r²SCAN with HSE06 band edges run on tetragonal tungsten(VI) oxide (space group P-421m), Sb(W) (remark: The perfect crystal gains by a distortion that a defect or a carrier set off in another calculation, so it is probably unstable at 0 K, and these numbers are for the undistorted form) finished: E_ZPL (electron capture, initial charge 0) = 1.78 eV, Franck-Condon shift dFC for capture of an electron by a center of charge 0 = 1.08 eV, average phonon energy ⟨ħω⟩ for electron trapping at a defect of charge 0 = 56 meV, S (Huang–Rhys, lower bound) for e⁻ capture at q = 0 = 19.5, configuration-coordinate crossing-point barrier for electron capture by the 0 charge state = 0.11 eV, emission peak energy for radiative electron capture in charge state 0 = 0.70 eV
r²SCAN+rVV10 with HSE06 band edges run on hexagonal rubidium disulfide (space group P-62m), O(S), 2e site (0, 0, 0.32) finished: E_ZPL (electron capture, initial charge +1) = 1.78 eV, Franck-Condon shift dFC for capture of an electron by a center of charge +1 = 0.73 eV, average phonon energy ⟨ħω⟩ for electron trapping at a defect of charge +1 = 51 meV, configuration-coordinate crossing-point barrier for electron capture by the +1 charge state = 0.38 eV, emission peak energy for radiative electron capture in charge state +1 = 1.05 eV, emission FWHM at 300 K for electron capture in charge state +1 = 0.52 eV
r²SCAN with HSE06 band edges run on In3AlN4 (space group Cm), Fe on In's site, site 2a at 0 0 0 finished: E_ZPL (electron capture, initial charge +1) = 0.76 eV
r²SCAN with HSE06 band edges run on strontianite (strontium carbonate) (space group Pnma), N(O), multiplicity 4, Wyckoff letter c, fractional position 0.1, 0.25, 0.59 (remark: further charges may be stable) finished: E_ZPL (electron capture, initial charge 0) = 3.34 eV, Franck-Condon shift dFC for capture of an electron by a center of charge 0 = 1.29 eV, average phonon energy ⟨ħω⟩ for electron trapping at a defect of charge 0 = 92 meV, S (Huang–Rhys, lower bound) for e⁻ capture at q = 0 = 14.0, configuration-coordinate crossing-point barrier for electron capture by the 0 charge state = 0.81 eV, emission peak energy for radiative electron capture in charge state 0 = 2.05 eV
r²SCAN with HSE06 band edges run on ZrO2 (space group Pca21), Pt on Zr's site finished: ZPL (h⁺ capture at q = -1) = 2.85 eV, Franck-Condon shift dFC for capture of a hole by a center of charge -1 = 1.39 eV, mean phonon energy ħω for hole capture at q = -1 = 44 meV, lower bound on the electron–phonon coupling strength (Huang–Rhys S) for hole capture at defect charge -1 = 31.5, classical barrier ΔEb for non-radiative hole capture in the -1 charge state = 0.38 eV, free-to-bound emission peak (radiative hole capture, initial q = -1) = 1.46 eV
DD-RSH-CAM run on rutile GeO2 (space group P42/mnm), Al on Ge's site (remark: further charges may be stable) finished: E_ZPL (electron capture, initial charge 0) = 3.71 eV, Franck-Condon shift dFC for capture of an electron by a center of charge 0 = 1.56 eV, average phonon energy ⟨ħω⟩ for electron trapping at a defect of charge 0 = 63 meV, S (Huang–Rhys, lower bound) for e⁻ capture at q = 0 = 24.7, configuration-coordinate crossing-point barrier for electron capture by the 0 charge state = 0.74 eV, emission peak energy for radiative electron capture in charge state 0 = 2.15 eV
r²SCAN+rVV10 with HSE06 band edges run on monoclinic CdZnSe2 (space group Cm), Se(Cd), crystallographic site 2a located at 0, 0, 0 finished: E_ZPL (electron capture, initial charge +1) = 1.38 eV, Franck-Condon shift dFC for capture of an electron by a center of charge +1 = 0.55 eV, average phonon energy ⟨ħω⟩ for electron trapping at a defect of charge +1 = 19 meV, S (Huang–Rhys, lower bound) for e⁻ capture at q = +1 = 29.4, configuration-coordinate crossing-point barrier for electron capture by the +1 charge state = 0.31 eV, emission peak energy for radiative electron capture in charge state +1 = 0.83 eV
r²SCAN with HSE06 band edges run on monoclinic Ge2SiO6 (space group C2/c), Cl(O), 8f lattice site located at 0.25, 0.05, 0.71 finished: ZPL (h⁺ capture at q = -1) = 3.47 eV
r²SCAN+rVV10 with HSE06 band edges run on monoclinic GeSeS (space group P21/c), V(S) finished: ZPL (h⁺ capture at q = -1) = 1.96 eV, Franck-Condon shift dFC for capture of a hole by a center of charge -1 = 0.48 eV, mean phonon energy ħω for hole capture at q = -1 = 23 meV, lower bound on the electron–phonon coupling strength (Huang–Rhys S) for hole capture at defect charge -1 = 21.1, classical barrier ΔEb for non-radiative hole capture in the -1 charge state = 1.16 eV, free-to-bound emission peak (radiative hole capture, initial q = -1) = 1.48 eV
r²SCAN+rVV10 with HSE06 band edges run on MgHg2S3 (space group Cmc21), Fe on Mg's site (remark: further charges may be stable) finished: ZPL (h⁺ capture at q = 0) = 1.26 eV, Franck-Condon shift dFC for capture of a hole by a center of charge 0 = 0.26 eV, mean phonon energy ħω for hole capture at q = 0 = 30 meV, lower bound on the electron–phonon coupling strength (Huang–Rhys S) for hole capture at defect charge 0 = 8.6, classical barrier ΔEb for non-radiative hole capture in the 0 charge state = 0.96 eV, free-to-bound emission peak (radiative hole capture, initial q = 0) = 1.00 eV
r²SCAN+rVV10 with HSE06 band edges run on AgAlSiSe4 (space group I-4), F on Se's site finished: E_ZPL (electron capture, initial charge 0) = 1.64 eV, Franck-Condon shift dFC for capture of an electron by a center of charge 0 = 1.17 eV, average phonon energy ⟨ħω⟩ for electron trapping at a defect of charge 0 = 25 meV, configuration-coordinate crossing-point barrier for electron capture by the 0 charge state = 0.05 eV
r²SCAN with HSE06 band edges run on CaGa2Se4 (space group Fddd), V on Ga's site, site 32h at 0.08 0.3 0.25 finished: ZPL (h⁺ capture at q = -1) = 2.10 eV, Franck-Condon shift dFC for capture of a hole by a center of charge -1 = 0.40 eV, mean phonon energy ħω for hole capture at q = -1 = 22 meV, lower bound on the electron–phonon coupling strength (Huang–Rhys S) for hole capture at defect charge -1 = 18.6, classical barrier ΔEb for non-radiative hole capture in the -1 charge state = 1.78 eV, free-to-bound emission peak (radiative hole capture, initial q = -1) = 1.69 eV
r²SCAN with HSE06 band edges run on beta-yttrium pyrosilicate (space group C2/m), Al(Si) finished: E_ZPL (electron capture, initial charge 0) = 5.31 eV, Franck-Condon shift dFC for capture of an electron by a center of charge 0 = 1.20 eV, average phonon energy ⟨ħω⟩ for electron trapping at a defect of charge 0 = 62 meV, S (Huang–Rhys, lower bound) for e⁻ capture at q = 0 = 19.4, configuration-coordinate crossing-point barrier for electron capture by the 0 charge state = 3.54 eV, emission peak energy for radiative electron capture in charge state 0 = 4.11 eV
r²SCAN with HSE06 band edges run on SrSnO3 (space group Cmcm), Li on Sr's site (remark: further charges may be stable) finished: E_ZPL (electron capture, initial charge 0) = 3.02 eV, Franck-Condon shift dFC for capture of an electron by a center of charge 0 = 1.01 eV, average phonon energy ⟨ħω⟩ for electron trapping at a defect of charge 0 = 48 meV, S (Huang–Rhys, lower bound) for e⁻ capture at q = 0 = 20.9, configuration-coordinate crossing-point barrier for electron capture by the 0 charge state = 0.99 eV, emission peak energy for radiative electron capture in charge state 0 = 2.01 eV
r²SCAN with HSE06 band edges run on monoclinic ScVO2(SeO3)2 (space group P21/c), vanadium-on-Sc antisite finished: E_ZPL (electron capture, initial charge +1) = 2.12 eV, Franck-Condon shift dFC for capture of an electron by a center of charge +1 = 0.71 eV, average phonon energy ⟨ħω⟩ for electron trapping at a defect of charge +1 = 76 meV, S (Huang–Rhys, lower bound) for e⁻ capture at q = +1 = 9.4, configuration-coordinate crossing-point barrier for electron capture by the +1 charge state = 0.70 eV, emission peak energy for radiative electron capture in charge state +1 = 1.41 eV
r²SCAN+rVV10 with HSE06 band edges run on monoclinic Ag2HgSnTe2S2 (space group C2), V(Sn) (remark: further charges may be stable) finished: ZPL (h⁺ capture at q = -2) = 0.42 eV, Franck-Condon shift dFC for capture of a hole by a center of charge -2 = 0.09 eV, free-to-bound emission peak (radiative hole capture, initial q = -2) = 0.33 eV, emission FWHM at 300 K for hole capture in charge state -2 = 0.16 eV
DFT-HSE06 run on orthorhombic Cu2SiS3 (space group Cmc21), S(Si) (remark: further charges may be stable) finished: ZPL (h⁺ capture at q = -2) = 1.40 eV, Franck-Condon shift dFC for capture of a hole by a center of charge -2 = 0.30 eV, mean phonon energy ħω for hole capture at q = -2 = 25 meV, classical barrier ΔEb for non-radiative hole capture in the -2 charge state = 1.00 eV, free-to-bound emission peak (radiative hole capture, initial q = -2) = 1.10 eV, emission FWHM at 300 K for hole capture in charge state -2 = 0.30 eV
r²SCAN with HSE06 band edges run on B-tantala (space group C2/c), Cr(Ta) finished: E_ZPL (electron capture, initial charge -1) = 2.43 eV, Franck-Condon shift dFC for capture of an electron by a center of charge -1 = 1.11 eV, average phonon energy ⟨ħω⟩ for electron trapping at a defect of charge -1 = 82 meV, S (Huang–Rhys, lower bound) for e⁻ capture at q = -1 = 13.6, configuration-coordinate crossing-point barrier for electron capture by the -1 charge state = 0.39 eV, emission peak energy for radiative electron capture in charge state -1 = 1.32 eV
r²SCAN+rVV10 with HSE06 band edges run on Janus SnSeS (space group P3m1), S vacancy (remark: further charges may be stable) finished: ZPL (h⁺ capture at q = +1) = 0.82 eV, Franck-Condon shift dFC for capture of a hole by a center of charge +1 = 0.52 eV, mean phonon energy ħω for hole capture at q = +1 = 19 meV, lower bound on the electron–phonon coupling strength (Huang–Rhys S) for hole capture at defect charge +1 = 27.7, classical barrier ΔEb for non-radiative hole capture in the +1 charge state = 0.04 eV
r²SCAN+rVV10 with HSE06 band edges run on tetragonal CsDyS4 (space group P4/nbm), V(S) finished: ZPL (h⁺ capture at q = -1) = 1.54 eV, Franck-Condon shift dFC for capture of a hole by a center of charge -1 = 1.00 eV, mean phonon energy ħω for hole capture at q = -1 = 31 meV, lower bound on the electron–phonon coupling strength (Huang–Rhys S) for hole capture at defect charge -1 = 32.3, classical barrier ΔEb for non-radiative hole capture in the -1 charge state = 0.07 eV
r²SCAN with HSE06 band edges run on tetragonal thorium oxyselenide (space group P4/nmm), V(O) (remark: further charges may be stable) finished: E_ZPL (electron capture, initial charge +2) = 0.81 eV, Franck-Condon shift dFC for capture of an electron by a center of charge +2 = 0.50 eV, average phonon energy ⟨ħω⟩ for electron trapping at a defect of charge +2 = 23 meV, S (Huang–Rhys, lower bound) for e⁻ capture at q = +2 = 21.4, configuration-coordinate crossing-point barrier for electron capture by the +2 charge state = 0.05 eV
r²SCAN with HSE06 band edges run on orthorhombic Ga5P3Se3 (space group Pmm2), P(i) (remark: further charges may be stable) finished: ZPL (h⁺ capture at q = 0) = 0.86 eV, Franck-Condon shift dFC for capture of a hole by a center of charge 0 = 0.93 eV
r²SCAN with HSE06 band edges run on tetragonal CuInSiS4 (space group I-4), F(S) finished: ZPL (h⁺ capture at q = 0) = 1.69 eV, Franck-Condon shift dFC for capture of a hole by a center of charge 0 = 0.62 eV, mean phonon energy ħω for hole capture at q = 0 = 24 meV, classical barrier ΔEb for non-radiative hole capture in the 0 charge state = 0.46 eV, free-to-bound emission peak (radiative hole capture, initial q = 0) = 1.07 eV, emission FWHM at 300 K for hole capture in charge state 0 = 0.44 eV
r²SCAN with HSE06 band edges run on tetragonal zinc silicate (space group I-42d), Al(Si) (remark: further charges may be stable) finished: E_ZPL (electron capture, initial charge 0) = 3.09 eV, Franck-Condon shift dFC for capture of an electron by a center of charge 0 = 1.05 eV, average phonon energy ⟨ħω⟩ for electron trapping at a defect of charge 0 = 59 meV, S (Huang–Rhys, lower bound) for e⁻ capture at q = 0 = 17.7, configuration-coordinate crossing-point barrier for electron capture by the 0 charge state = 0.99 eV, emission peak energy for radiative electron capture in charge state 0 = 2.04 eV
r²SCAN with HSE06 band edges run on monoclinic sodium antimony disulfide, Sb(i) (remark: further charges may be stable) finished: E_ZPL (electron capture, initial charge 0) = 0.88 eV, Franck-Condon shift dFC for capture of an electron by a center of charge 0 = 0.70 eV, average phonon energy ⟨ħω⟩ for electron trapping at a defect of charge 0 = 16 meV, S (Huang–Rhys, lower bound) for e⁻ capture at q = 0 = 43.8, configuration-coordinate crossing-point barrier for electron capture by the 0 charge state = 0.01 eV
r²SCAN with HSE06 band edges run on orthorhombic SZO (space group Pnma), Sr(Zr) (remark: further charges may be stable) finished: E_ZPL (electron capture, initial charge -1) = 3.99 eV, Franck-Condon shift dFC for capture of an electron by a center of charge -1 = 1.37 eV, average phonon energy ⟨ħω⟩ for electron trapping at a defect of charge -1 = 53 meV, S (Huang–Rhys, lower bound) for e⁻ capture at q = -1 = 25.7, configuration-coordinate crossing-point barrier for electron capture by the -1 charge state = 1.25 eV, emission peak energy for radiative electron capture in charge state -1 = 2.62 eV
r²SCAN+rVV10 with HSE06 band edges run on orthorhombic MgSnAsP (space group I212121), Eu(Mg) finished: E_ZPL (electron capture, initial charge +1) = 1.20 eV, Franck-Condon shift dFC for capture of an electron by a center of charge +1 = 0.20 eV, average phonon energy ⟨ħω⟩ for electron trapping at a defect of charge +1 = 17 meV, S (Huang–Rhys, lower bound) for e⁻ capture at q = +1 = 11.5, configuration-coordinate crossing-point barrier for electron capture by the +1 charge state = 1.26 eV, emission peak energy for radiative electron capture in charge state +1 = 1.00 eV
r²SCAN+rVV10 with HSE06 band edges run on monoclinic C12H16CaK2N12O16 (space group C2/m), Si(N), 8j site at (0.1, 0.27, 0.59) (remark: further charges may be stable) finished: ZPL (h⁺ capture at q = -1) = 3.74 eV, Franck-Condon shift dFC for capture of a hole by a center of charge -1 = 0.95 eV, mean phonon energy ħω for hole capture at q = -1 = 117 meV, classical barrier ΔEb for non-radiative hole capture in the -1 charge state = 2.04 eV, free-to-bound emission peak (radiative hole capture, initial q = -1) = 2.79 eV, emission FWHM at 300 K for hole capture in charge state -1 = 0.79 eV
r²SCAN with HSE06 band edges run on orthorhombic silver hexaselenohypodiphosphate (space group P212121), S(Se), crystallographic site 4a located at 0.24, 0.2, 0.79 (remark: further charges may be stable) finished: ZPL (h⁺ capture at q = -2) = 1.69 eV, Franck-Condon shift dFC for capture of a hole by a center of charge -2 = 1.03 eV, mean phonon energy ħω for hole capture at q = -2 = 7 meV, lower bound on the electron–phonon coupling strength (Huang–Rhys S) for hole capture at defect charge -2 = 145.1, classical barrier ΔEb for non-radiative hole capture in the -2 charge state = 0.10 eV, free-to-bound emission peak (radiative hole capture, initial q = -2) = 0.66 eV
r²SCAN with HSE06 band edges run on β-silicon nitride, Pd(Si) finished: ZPL (h⁺ capture at q = -2) = 2.93 eV, Franck-Condon shift dFC for capture of a hole by a center of charge -2 = 0.81 eV, mean phonon energy ħω for hole capture at q = -2 = 72 meV, classical barrier ΔEb for non-radiative hole capture in the -2 charge state = 1.39 eV, free-to-bound emission peak (radiative hole capture, initial q = -2) = 2.12 eV, emission FWHM at 300 K for hole capture in charge state -2 = 0.61 eV
r²SCAN+rVV10 with HSE06 band edges run on orthorhombic WMoSe4 (space group Cmm2), Mo(i) finished: ZPL (h⁺ capture at q = 0) = 1.01 eV, Franck-Condon shift dFC for capture of a hole by a center of charge 0 = 0.19 eV, free-to-bound emission peak (radiative hole capture, initial q = 0) = 0.82 eV, emission FWHM at 300 K for hole capture in charge state 0 = 0.24 eV
r²SCAN+rVV10 with HSE06 band edges run on high-temperature germanium diselenide, Se(Ge), 4e site (0.16, 0.5, 0.3) (remark: further charges may be stable) finished: ZPL (h⁺ capture at q = -2) = 1.73 eV, Franck-Condon shift dFC for capture of a hole by a center of charge -2 = 0.41 eV, mean phonon energy ħω for hole capture at q = -2 = 18 meV, classical barrier ΔEb for non-radiative hole capture in the -2 charge state = 1.06 eV, free-to-bound emission peak (radiative hole capture, initial q = -2) = 1.32 eV, emission FWHM at 300 K for hole capture in charge state -2 = 0.35 eV